Simulation summary

Sc$_3$SiS$_2$ [Immm] by PET-OMat-S (machine-learned potential) => unit-cell volume 224.7 Å³, number of atoms in the cell 12